Computed values

Within r2SCAN+rVV10 and r2SCAN, rubidium cadmium trichloride (RbCdCl<sub>3</sub>) (Pnma) is found to have a strongest infrared line wavenumber of 163 cm^-1, an absolute infrared intensity of the most intense band of 114 km/mol, a total infrared intensity of 555 km/mol and a highest infrared-active longitudinal optical mode frequency of 258 cm^-1. Be<sub>5</sub>Te<sub>3</sub>Se<sub>2</sub> (I-4m2) was studied in DFT-r2SCAN, where its strongest infrared line wavenumber equals 479 cm^-1, its absolute infrared intensity of the most intense band equals 1775 km/mol, its total infrared intensity equals 4234 km/mol and its highest infrared-active longitudinal optical mode frequency equals 553 cm^-1. SrAu<sub>2</sub>SiSe<sub>4</sub> (I222) was studied in r2SCAN+rVV10 and r2SCAN, where its strongest infrared line wavenumber equals 380 cm^-1, its absolute infrared intensity of the most intense band equals 483 km/mol, its total infrared intensity equals 1344 km/mol and its highest infrared-active longitudinal optical mode frequency equals 420 cm^-1. Within r2SCAN+rVV10 and r2SCAN, C<sub>4</sub>H<sub>5</sub>LiO<sub>2</sub> (C2/c) is found to have a strongest infrared line wavenumber of 1577 cm^-1, an absolute infrared intensity of the most intense band of 658 km/mol, a total infrared intensity of 2969 km/mol and a highest infrared-active longitudinal optical mode frequency of 3158 cm^-1. Within DFT-r2SCAN, Ta<sub>2</sub>Ir<sub>2</sub>InSb (I-42d) is found to have a strongest infrared line wavenumber of 191 cm^-1, an absolute infrared intensity of the most intense band of 613 km/mol, a total infrared intensity of 1905 km/mol and a highest infrared-active longitudinal optical mode frequency of 228 cm^-1. monoclinic zinc tungsten oxide was studied in DFT-r2SCAN, where its strongest infrared line wavenumber equals 547 cm^-1, its absolute infrared intensity of the most intense band equals 1493 km/mol, its total infrared intensity equals 5941 km/mol and its highest infrared-active longitudinal optical mode frequency equals 897 cm^-1. Sn<sub>2</sub>TeS<sub>3</sub> (C2/m) was studied in r2SCAN+rVV10 and r2SCAN, where its strongest infrared line wavenumber equals 187 cm^-1, its absolute infrared intensity of the most intense band equals 734 km/mol, its total infrared intensity equals 2423 km/mol and its highest infrared-active longitudinal optical mode frequency equals 324 cm^-1. Within DFT-r2SCAN, Rb2LaNb2O7Cl (P4/mmm) is found to have a strongest infrared line wavenumber of 612 cm^-1, an absolute infrared intensity of the most intense band of 4438 km/mol, a total infrared intensity of 14296 km/mol and a highest infrared-active longitudinal optical mode frequency of 928 cm^-1. Mg<sub>3</sub>CdO<sub>4</sub> (Pmn2<sub>1</sub>) was studied in DFT-r2SCAN, where its strongest infrared line wavenumber equals 510 cm^-1, its absolute infrared intensity of the most intense band equals 476 km/mol, its total infrared intensity equals 4060 km/mol and its highest infrared-active longitudinal optical mode frequency equals 679 cm^-1. orthorhombic bismuth chromite was studied in r2SCAN+U and HSE06, where its strongest infrared line wavenumber equals 404 cm^-1, its absolute infrared intensity of the most intense band equals 743 km/mol, its total infrared intensity equals 5783 km/mol and its highest infrared-active longitudinal optical mode frequency equals 652 cm^-1. Within r2SCAN+rVV10 and r2SCAN, BaMgTe2 (Pnma) is found to have a strongest infrared line wavenumber of 211 cm^-1, an absolute infrared intensity of the most intense band of 202 km/mol, a total infrared intensity of 1051 km/mol and a highest infrared-active longitudinal optical mode frequency of 290 cm^-1. Within DFT-r2SCAN, Rb3NaBe2F8 (P-3m1) is found to have a strongest infrared line wavenumber of 762 cm^-1, an absolute infrared intensity of the most intense band of 1760 km/mol, a total infrared intensity of 3604 km/mol and a highest infrared-active longitudinal optical mode frequency of 952 cm^-1. Cu<sub>2</sub>C<sub>5</sub>NH<sub>4</sub>SCl (Pc) was studied in DFT-r2SCAN, where its strongest infrared line wavenumber equals 1610 cm^-1, its absolute infrared intensity of the most intense band equals 500 km/mol, its total infrared intensity equals 1406 km/mol and its highest infrared-active longitudinal optical mode frequency equals 3185 cm^-1. tritin tetraoxide (Sn<sub>3</sub>O<sub>4</sub>) (Pbam) was studied in DFT-r2SCAN, where its strongest infrared line wavenumber equals 352 cm^-1, its absolute infrared intensity of the most intense band equals 1853 km/mol, its total infrared intensity equals 5368 km/mol and its highest infrared-active longitudinal optical mode frequency equals 611 cm^-1. Within DFT-r2SCAN, Zn<sub>2</sub>GeSiN<sub>4</sub> (I-42m) is found to have a strongest infrared line wavenumber of 755 cm^-1, an absolute infrared intensity of the most intense band of 2600 km/mol, a total infrared intensity of 7350 km/mol and a highest infrared-active longitudinal optical mode frequency of 882 cm^-1. Within DFT-r2SCAN, CdSO₄·H₂O (No. 14) is found to have a strongest infrared line wavenumber of 3251 cm^-1, an absolute infrared intensity of the most intense band of 1862 km/mol, a total infrared intensity of 7852 km/mol and a highest infrared-active longitudinal optical mode frequency of 3343 cm^-1. digallium trisulfide (Ga<sub>2</sub>S<sub>3</sub>) (Imm2) was studied in DFT-r2SCAN, where its strongest infrared line wavenumber equals 294 cm^-1, its absolute infrared intensity of the most intense band equals 539 km/mol, its total infrared intensity equals 1633 km/mol and its highest infrared-active longitudinal optical mode frequency equals 442 cm^-1. Experimentally, Ga2S3 (γ, F-43m) has a zone-centre LO phonon of 10.8 THz (298 K, infrared reflectivity). Within DFT-r2SCAN, TlAs<sub>2</sub>O<sub>6</sub> (P-31m) is found to have a strongest infrared line wavenumber of 569 cm^-1, an absolute infrared intensity of the most intense band of 1390 km/mol, a total infrared intensity of 6186 km/mol and a highest infrared-active longitudinal optical mode frequency of 747 cm^-1. Within DFT-r2SCAN, DyVO4 (I41/amd) is found to have a strongest infrared line wavenumber of 796 cm^-1, an absolute infrared intensity of the most intense band of 2803 km/mol, a total infrared intensity of 5580 km/mol and a highest infrared-active longitudinal optical mode frequency of 970 cm^-1. Within r2SCAN+rVV10 and r2SCAN, Cs<sub>2</sub>Pt<sub>3</sub>Se<sub>4</sub> (Fmmm) is found to have a strongest infrared line wavenumber of 207 cm^-1, an absolute infrared intensity of the most intense band of 67.2 km/mol, a total infrared intensity of 291 km/mol and a highest infrared-active longitudinal optical mode frequency of 225 cm^-1. Within r2SCAN+U, TiNb<sub>3</sub>O<sub>6</sub> (R-3) is found to have a strongest infrared line wavenumber of 622 cm^-1, an absolute infrared intensity of the most intense band of 5608 km/mol, a total infrared intensity of 15581 km/mol and a highest infrared-active longitudinal optical mode frequency of 752 cm^-1. SnSO4 (P-1) was studied in r2SCAN+rVV10 and r2SCAN, where its strongest infrared line wavenumber equals 1139 cm^-1, its absolute infrared intensity of the most intense band equals 1532 km/mol, its total infrared intensity equals 5582 km/mol and its highest infrared-active longitudinal optical mode frequency equals 1252 cm^-1. Within r2SCAN+U and HSE06, Ca<sub>2</sub>NiMnO<sub>6</sub> (P312) is found to have a strongest infrared line wavenumber of 449 cm^-1, an absolute infrared intensity of the most intense band of 2704 km/mol, a total infrared intensity of 6713 km/mol and a highest infrared-active longitudinal optical mode frequency of 702 cm^-1. Within r2SCAN+rVV10 and r2SCAN, BaBiCuSe3 (P21/m) is found to have a strongest infrared line wavenumber of 109 cm^-1, an absolute infrared intensity of the most intense band of 428 km/mol, a total infrared intensity of 1671 km/mol and a highest infrared-active longitudinal optical mode frequency of 192 cm^-1.